DFT results

Ca3BaO12 [C2] | vdW-DF3-opt2 | unit cell volume 426.4 Å³ | number of formula units Z 2
GeSeS [Pc] | SevenNet-l3i5+D3(BJ) (machine-learned potential) | unit cell volume (12 atoms) 296.8 Å³ | volume per atom 24.74 Å³
2H-MoS2 [P63/mmc] | r2SCAN+rVV10 | unit cell volume 108.4 Å³ | number of atoms in the cell 6
Ga2GeO5 [Cmcm] | r2SCAN meta-GGA | unit cell volume (32 atoms) 344.4 Å³
Pd2YSi2 [I4/mmm] | DFT (PBEsol) | unit cell volume (Z = 2) 166.3 Å³ | volume per atom 16.63 Å³
Ag2Cu6Rh [Imm2] | MACE-MPA-0 (machine-learned potential) | unit cell volume 246.0 Å³ | number of atoms in the cell 18
Ti2LuN [Cmmm] | r2SCAN meta-GGA | unit cell volume (Z = 2) 127.8 Å³
CrTl2NaCl6 [P-3m1] | r2SCAN+rVV10 | unit cell volume 266.1 Å³ | number of atoms in the cell 10
layered VLiO2 | B3LYP | unit cell volume (hexagonal axes, 12 atoms) 109.8 Å³
Nb2TaTi3GeSi2 [Amm2] | DFT (PBEsol) | unit cell volume (18 atoms) 282.2 Å³ | volume per atom 15.68 Å³
AgCrOF2 [I4/mcm] | r2SCAN+rVV10 | unit cell volume 228.2 Å³ | number of formula units Z 4 | volume per atom 11.41 Å³
Ni3Sb [Pmmn] | MACE-MPA-0 (machine-learned potential) | unit cell volume (Z = 2) 102.9 Å³ | volume per atom 12.86 Å³
Co2PtCu [Pmmm] | EAM (force field) | unit cell volume (4 atoms) 47.67 Å³
Sn2Ga3IrScY2 [Amm2] | PET-MAD-S 1.6 (machine-learned potential) | unit cell volume 378.9 Å³ | number of formula units Z 2
zirconium(IV) nitride (Zr3N4) [C2/m] | DFT (PBEsol) | unit cell volume 186.6 Å³ | number of formula units Z 2 | volume per atom 13.33 Å³
cobalt monoboride (CoB) [P-6m2] | SCAN | unit cell volume 16.20 Å³ | number of atoms in the cell 2